Formula; Symmetry; Case; Functional; Remark; Hole effective mass (harmonic mean over directions) [m_e]
C4H10S; P1; -; DFT (LDA); -; 3.911
SrTa2O6; P-31m; +2.4% biaxial strain in the (10-10) plane, other dimensions held; GLLB-SC; doubtful; 1.735
vacancy-ordered double perovskite Br6Cs2Te; -; uniaxial strain ∥ [001]: +0.75%; DFT-HSE06; doubtful; 1.812
KLa2TaS4O2; P-1; -; vdW-DF2; doubtful; 2.562